First-principles data

Within r2SCAN+rVV10, harmonic, at constant volume, Y2SnSe (I4_1/amd) is found to have a harmonic heat capacity at 298 K by r2SCAN of 96.0 J/(mol K).

ilmenite-type NaNbO3 (R-3) was studied in r2SCAN, harmonic, at constant volume, where its harmonic heat capacity at 298 K by r2SCAN equals 95.5 J/(mol K).